BaMn2O4 (P21/m)
functional: PBEsol+DMFT at 600 K with no U on the anions, paramagnetic, at long wavelengths
static electronic refractive index (DFT+DMFT): 2.186